DFT results

formula & symmetry & system & theory & remark & result & measured \\
\hline
MnPt$_{4}$Zn$_{3}$ & I4/mmm & - & DFT-r2SCAN & - & magnetic moment per atom 0.00 μB per atom & - \\
BaSr$_{2}$Au$_{9}$ & R$\bar{3}$m & - & DFT-r2SCAN & - & Sr quadrupolar coupling constant C$_{Q}$ (absolute value) 2.82 MHz; highest Sr NQR frequency 0.470 MHz & - \\
CaRh$_{3}$ZnGa & P$\bar{6}$m2 & - & DFT-r2SCAN & - & average partial charge on calcium by Bader partitioning 1.45 e; average partial charge on rhodium by Bader partitioning -0.68 e; average partial charge on zinc by Bader partitioning 0.23 e; average partial charge on gallium by Bader partitioning 0.37 e & - \\
DyAgTe$_{2}$ & P$\bar{4}$2$_{1}$m & - & DFT-HSE06 & - & Seebeck coefficient at zero doping and 900 K with 1/τ(E) ∝ DOS(E) 471 μV/K & - \\
BaTiIrO6 & P312 & - & r²SCAN shifted to the HSE06 gap & - & n(0) 2.32; electronic part of the relative permittivity (ε$_{el}$) 5.38; refractive index at 589 nm 2.74; static electronic birefringence 0.274; Δn at 589 nm 0.716; optical absorption edge at 1 μm⁻¹ (direct transitions only) 2.09 eV & - \\
Ti$_{3}$NbZn$_{2}$ & P4/mmm & - & DFT-r2SCAN & - & Ti 3d partial density of states at the Fermi level per eV per Ti atom 0.81; Nb 4d partial density of states at the Fermi level per eV per Nb atom 0.50; Zn 3d partial density of states at the Fermi level per eV per Zn atom 0.011 & - \\
Cd2Pt3O8 & R-3m & - & DFT-r2SCAN & - & m* of holes parallel to the (001) plane 6.7 m₀; hole effective mass along c 5.6 m₀ & - \\
Na$_{2}$Ga$_{2}$GeO$_{6}$ & C2/m & point defect Al$_{\mathrm{Ge}}$ & DFT-HSE06 & further charges may be stable & acceptor level (0/−1) above E$_{v}$ 0.99 eV; acceptor level (0/−1) below E$_{c}$ 4.16 eV & - \\
Li$_{4}$Ag$_{3}$AuS$_{4}$ & C2/m & - & DD-PBE0+SOC & - & calculated band gap 2.66 eV & - \\
Kr & Fm$\bar{3}$m & at 8 GPa & MS0 & - & calculated minimum direct energy gap 9.139 eV & Kr (solid, Fm-3m) at ambient pressure: band gap = 11.7 eV (from Wannier series limit, n=2 and 3 lines, optical exciton series) \\
Ag$_{4}$Hg$_{3}$Sn$_{2}$Se$_{9}$ & P1 & electron carriers & HSE06 + spin-orbit coupling & - & thermoelectric power at 900 K and a carrier density of 1e+18 cm⁻³ -407 μV/K; thermoelectric power at 900 K and a carrier density of 1e+19 cm⁻³ -222 μV/K; thermoelectric power at 900 K and a carrier density of 1e+20 cm⁻³ -83 μV/K & - \\
rutile SnO2 & P42/mnm & Pd on Sn's site & r²SCAN with HSE06 band edges & further charges may be stable & ZPL energy for electron capture by the +1 charge state 2.10 eV; relaxation energy for electron capture in charge state +1 0.47 eV; mean phonon energy of the q → q − 1 electron-capture transition with q = +1 72 meV; S (Huang–Rhys, lower bound) for e⁻ capture at q = +1 6.5; classical electron capture barrier ΔE$_{b}$ (initial charge +1) 1.44 eV; peak photon energy emitted if electron capture by the +1 charge state is radiative 1.64 eV & - \\